r2SCAN+rVV10 run on Ba4PuCl10 (space group I4/m, #87) finished: site moments (Pu) = 5.57 μB
HSE06 hybrid DFT run on Y3In5S12(10-1) surface (space group P2_1/m, #11), top layer half a plane of Y, then InS, from the bulk band edges finished: surface electron affinity = 3.99 eV
r2SCAN+U run on CeBiFe2O6 (space group Pc) finished: sizes of spin moments (with spin-orbit coupling, Ce) = 0.93 μB, sizes of spin moments (with spin-orbit coupling, Fe) = 3.91 μB, net spin moment (with spin-orbit coupling) = 0.99 μB per formula unit
r2SCAN meta-GGA run on Ba2Pt3AuGe4 (space group P-4m2) finished: mean Bader basin volume (Ba) = 23.7 Å³, mean Bader basin volume (Pt) = 24.4 Å³, mean Bader basin volume (Au) = 23.0 Å³, mean Bader basin volume (Ge) = 17.3 Å³